| Formula | Space group | System | Functional | Debye temperature from elastic wave velocities [K] |
|---|---|---|---|---|
| BaPd2Sn | R-3m, no. 166 | - | DFT-PBEsol | 200.9 |
| NaYSSe | R3m, no. 160 | - | DFT-PBEsol | 312.4 |
| ordered Ga0.25Al0.75P0.75As0.25 | R3m, no. 160 | same cell size and shape as GaAl3P3Sb | DFT-HSE06 | 473.6 |
| ordered CeAuSi0.5Ge0.5 | P3m1, no. 156 | periodic 1/1 multilayer | MACE-MPA-0 (machine-learned potential) | 239.3 |
| LiIrSe2 | P-3m1, no. 164 | - | DFT-PBEsol | 280.0 |
| ordered Ca0.8Ba0.2Te | I4/mmm, no. 139 | - | DFT-PBEsol | 226.3 |
| WVSiGe | Pmm2, no. 25 | - | DFT-PBEsol | 343.0 |
| SrPbMgH6 | P3m1, no. 156 | - | N12 | 363.7 |
| KBe4As3 | P4/mmm | - | BEEF-vdW | 367.2 |
| Ca2Mg2PAsI2 | P2/m | - | PET-MAD-S 1.6+D3(BJ) (machine-learned potential) | 284.6 |
| MgZr3Au2NiAl2 | Amm2 | - | DFT-PBEsol | 330.8 |
| Ga3AlN2P2 | Amm2 | - | DFT-PBEsol | 510.1 |
| Ag2Cu5 | R-3m, no. 166 | - | SevenNet-l3i5 (machine-learned potential) | 267.6 |
| Ti2Au2AlTl | P-4m2, no. 115 | - | HSEsol+SOC | 285.6 |
| HfZrMnSi2 | C2/m, no. 12 | - | DFT-PBEsol | 457.6 |